Simulation summary

* orthorhombic potassium copper chloride KCu$_{2}$Cl$_{3}$ (space group Immm): r2SCAN+rVV10 formation enthalpy -1.12 eV atom⁻¹
* monoclinic strontium chromium nitride Sr$_{5}$Cr$_{2}$N$_{6}$ (space group C2/c): r2SCAN shifted to the HSE06 gap calculated absorption onset energy minus bandgap 0.37 eV, absorption threshold for vertical transitions at α = 10 μm⁻¹ 1.91 eV, direct contribution to the absorption coefficient at 589 nm 30 per μm, maximum theoretical PV efficiency for a 0.5-micrometer-thick absorber (direct absorption only) 25.5 %
* tetragonal Sc-Mg compound Sc$_{5}$Mg$_{2}$ (space group I4/mmm): r2SCAN bare plasma frequency ω$_{pl}$ 2.22 eV, √⟨v_F²⟩ 3.35 ×10⁵ m/s, ρ·λ 38.6 ×10⁻¹⁶ Ω m², lowest Drude plasma frequency 0.73 eV, largest principal plasma frequency 2.67 eV, ρλ along the most favorable axis 27.4 ×10⁻¹⁶ Ω m²
* orthorhombic yttrium copper manganese telluride YCuMnTe$_{3}$ (space group Cmcm): r2SCAN+rVV10 net spin moment 0.00 μ_B/atom